First-principles data

r2SCAN+rVV10 run on orthorhombic Ni(IO₃)₂·2H₂O (Pbca) finished: Neel temperature = 2.6 K, TMF = 4.0 K, Weiss temperature θW = -4.0 K, magnon bandwidth = 1.0 meV, maximum magnon propagation speed = 0.70 km/s, lowest spin-wave speed c_min = 0.30 km/s [expt.: Néel temperature = 3.08 K (β, nuclear magnetic resonance); Ni(IO3)2(H2O)2 (phase not stated): Curie-Weiss temperature = -5 K]